First-principles data

compound; symmetry; functional; result
NaNbSeS; P63mc; r2SCAN meta-GGA; "n-type DOS effective mass 2.1 m_0; CB effective density of states at room temperature 7.8e+19 cm⁻³; energy difference between the first and second conduction bands 0.54 eV; hole effective mass 0.70 m_0; mdh* 0.70 m_0; effective valence band density of states (300 K) 1.5e+19 cm⁻³"
C12H14Cl2N2; Pnnm; r2SCAN+rVV10; "n-type DOS effective mass 6.5 m_0; CB effective density of states at room temperature 4.1e+20 cm⁻³; energy difference between the first and second conduction bands 0.00 eV; hole effective mass 12 m_0; mdh* 17 m_0; effective valence band density of states (300 K) 1.7e+21 cm⁻³"
C4H6CoN14; P-1; r2SCAN+rVV10; "n-type DOS effective mass 9.4 m_0; CB effective density of states at room temperature 7.2e+20 cm⁻³; splitting between the lowest CB and the next like-spin CB 0.16 eV; hole effective mass 24 m_0; mdh* 13 m_0; effective valence band density of states (300 K) 1.1e+21 cm⁻³"
KGdZnS3; Cmcm; r2SCAN+rVV10; "n-type DOS effective mass 1.3 m_0; CB effective density of states at room temperature 3.7e+19 cm⁻³; splitting between the lowest CB and the next like-spin CB 0.05 eV; hole effective mass 1.1 m_0; mdh* 2.0 m_0; effective valence band density of states (300 K) 6.9e+19 cm⁻³"
Cs2Li2HfSe4; C222; r2SCAN+rVV10; "n-type DOS effective mass 0.98 m_0; CB effective density of states at room temperature 2.5e+19 cm⁻³; energy difference between the first and second conduction bands 0.29 eV; hole effective mass 1.1 m_0; mdh* 1.1 m_0; effective valence band density of states (300 K) 2.8e+19 cm⁻³"
C24H34O2S2; P-1; r2SCAN+rVV10; "n-type DOS effective mass 6.7 m_0; CB effective density of states at room temperature 4.4e+20 cm⁻³; energy difference between the first and second conduction bands 0.29 eV; hole effective mass 11 m_0; mdh* 7.2 m_0; effective valence band density of states (300 K) 4.9e+20 cm⁻³"
NASICON-type magnesium titanium phosphate; -; r2SCAN meta-GGA; "n-type DOS effective mass 17 m_0; CB effective density of states at room temperature 1.7e+21 cm⁻³; energy difference between the first and second conduction bands 0.01 eV; hole effective mass 2.2 m_0; mdh* 2.9 m_0; effective valence band density of states (300 K) 1.2e+20 cm⁻³"
ZrSnSi2O7; C2; r2SCAN meta-GGA; "n-type DOS effective mass 1.7 m_0; CB effective density of states at room temperature 5.7e+19 cm⁻³; energy difference between the first and second conduction bands 0.26 eV; hole effective mass 2.4 m_0; mdh* 3.8 m_0; effective valence band density of states (300 K) 1.9e+20 cm⁻³"
C9H6N2O; P-1; r2SCAN+rVV10; "n-type DOS effective mass 11 m_0; CB effective density of states at room temperature 8.6e+20 cm⁻³; energy difference between the first and second conduction bands 0.01 eV; hole effective mass 9.1 m_0; mdh* 7.4 m_0; effective valence band density of states (300 K) 5.1e+20 cm⁻³"
Rb2PdCl2F4; I4/mmm; r2SCAN meta-GGA; "n-type DOS effective mass 1.2 m_0; CB effective density of states at room temperature 3.3e+19 cm⁻³; energy difference between the first and second conduction bands 0.81 eV; hole effective mass 3.7 m_0; mdh* 5.6 m_0; effective valence band density of states (300 K) 3.3e+20 cm⁻³"
NaPbMnCl6; C2; r2SCAN+U+rVV10; "n-type DOS effective mass 3.1 m_0; CB effective density of states at room temperature 1.3e+20 cm⁻³; splitting between the lowest CB and the next like-spin CB 4.05 eV; energy separation to the opposite-spin conduction band minimum 2.67 eV; hole effective mass 0.99 m_0; mdh* 1.0 m_0"
K2Hf2S5; C2/c; r2SCAN+rVV10; "n-type DOS effective mass 1.4 m_0; CB effective density of states at room temperature 4.1e+19 cm⁻³; energy difference between the first and second conduction bands 0.08 eV; hole effective mass 2.6 m_0; mdh* 3.7 m_0; effective valence band density of states (300 K) 1.8e+20 cm⁻³"
TlDyS2; R-3m; r2SCAN+rVV10; "n-type DOS effective mass 2.6 m_0; CB effective density of states at room temperature 1e+20 cm⁻³; energy difference between the first and second conduction bands 0.08 eV; hole effective mass 0.36 m_0; mdh* 0.40 m_0; effective valence band density of states (300 K) 6.4e+18 cm⁻³"
magnesium metasilicate orthopyroxene; -; r2SCAN meta-GGA; "n-type DOS effective mass 0.44 m_0; CB effective density of states at room temperature 7.4e+18 cm⁻³; energy difference between the first and second conduction bands 0.34 eV; hole effective mass 6.6 m_0; mdh* 8.9 m_0; effective valence band density of states (300 K) 6.7e+20 cm⁻³"
Zr2Ni2InSb; I-42d; r2SCAN meta-GGA; "n-type DOS effective mass 1.6 m_0; CB effective density of states at room temperature 5e+19 cm⁻³; energy difference between the first and second conduction bands 0.00 eV; hole effective mass 1.4 m_0; mdh* 5.3 m_0; effective valence band density of states (300 K) 3e+20 cm⁻³"
CuScF5; C2/c; r2SCAN meta-GGA; "n-type DOS effective mass 31 m_0; CB effective density of states at room temperature 4.3e+21 cm⁻³; splitting between the lowest CB and the next like-spin CB 3.36 eV; hole effective mass 7.1 m_0; mdh* 15 m_0; effective valence band density of states (300 K) 1.5e+21 cm⁻³"